HSE06 predicts that Zn6AgTa in P4/mmm has a density of states within about 0.2 eV of the Fermi energy of 0.279 states/eV per atom.

PBEsol gives TaAu in P4/mmm a density of states within about 0.2 eV of the Fermi energy of 0.689 states/eV per atom, a Fermi velocity averaged over the Fermi surface of 6.165 10⁵ m/s, a G_Hill of 81.25 GPa, an aggregate Young's modulus Y (VRH) of 216.8 GPa, a C11 of 321.8 GPa and a C12 of 136.5 GPa.

r2SCAN gives Ru3CrV4 in P4/mmm (keeping the V4CrFe3 lattice) a density of states within about 0.2 eV of the Fermi energy of 0.851 states/eV per atom.

r2SCAN gives Ru2MnSb in Fm-3m a density of states within about 0.2 eV of the Fermi energy of 0.607 states/eV per atom, a Fermi velocity averaged over the Fermi surface of 3.310 10⁵ m/s, a spin polarization near the Fermi level of 88.82 %, a G_Hill of 107.6 GPa, an aggregate Young's modulus Y (VRH) of 276.3 GPa and a C11 of 329.3 GPa.

r2SCAN gives Bi2In4SeS in I-4m2 a density of states within about 0.2 eV of the Fermi energy of 0.282 states/eV per atom.

rMS-RPBEl predicts that HgW3 in Pm-3n has a density of states within about 0.2 eV of the Fermi energy of 0.365 states/eV per atom.

SCAN+rVV10 gives Al2Ru3Si in Cmmm (+1.5% (100) biaxial strain) a density of states within about 0.2 eV of the Fermi energy of 0.552 states/eV per atom, a strain energy per atom of 8.791 meV atom⁻¹ and a mean in-plane stress σ_∥ (positive = tensile) of 7.356 GPa.

PBEsol predicts that W3Mo5Nb in Imm2 has a density of states within about 0.2 eV of the Fermi energy of 0.472 states/eV per atom.

PBEsol predicts that titanium monoselenide in P6_3/mmc has a density of states within about 0.2 eV of the Fermi energy of 0.578 states/eV per atom and a Fermi velocity averaged over the Fermi surface of 2.679 10⁵ m/s.

WC predicts that GaPdAg in P-6m2 has a density of states within about 0.2 eV of the Fermi energy of 0.340 states/eV per atom and a Fermi velocity averaged over the Fermi surface of 8.923 10⁵ m/s.

r2SCAN gives Ga4Ta2Sc in I4/mmm (+1.5% (001) biaxial strain) a density of states within about 0.2 eV of the Fermi energy of 0.365 states/eV per atom, a strain energy per atom of 6.882 meV atom⁻¹ and a mean in-plane stress σ_∥ (positive = tensile) of 4.174 GPa.

HSE06 gives LuO3 in Cmcm (-2% biaxial strain in the (001) plane) a density of states within about 0.2 eV of the Fermi energy of 0.341 states/eV per atom, a strain energy per atom of 5.176 meV atom⁻¹ and a mean in-plane stress σ_∥ (positive = tensile) of -3.619 GPa.

PBEsol gives Sb3AlN3P in P3m1 (on the lattice of In3AlN3P) a density of states within about 0.2 eV of the Fermi energy of 0.387 states/eV per atom.

MS-PBEl predicts that the (10-10) facet of Al3IrMg2 in P6_3/mmc (4.5 Å slab) has a density of states within about 0.2 eV of the Fermi energy of 0.556 states/eV per atom.

rVV10 predicts that RuOCl2 in Immm (P = 2 GPa) has a density of states within about 0.2 eV of the Fermi energy of 0.262 states/eV per atom and a Fermi velocity averaged over the Fermi surface of 6.797 10⁵ m/s.

SCAN gives dititanium nitride in P-3m1 (keeping the Hf2N lattice) a density of states within about 0.2 eV of the Fermi energy of 0.842 states/eV per atom and a Fermi velocity averaged over the Fermi surface of 2.280 10⁵ m/s.